DFT results

| Formula | Symmetry | Case | Theory | Remark | Transition level below conduction band (+1/0) [eV] |
|---|---|---|---|---|---|
| spinel Sn₃N₄ | Fd3̄m | nitrogen-on-tin antisite (N_Sn), Wyckoff position 8a (0.12, 0.12, 0.12) | r²SCAN with HSE06 band edges | further charges may be stable | 0.01 |
| BaZnAsF | P4/nmm | As on F's site | r²SCAN with HSE06 band edges | - | 0.80 |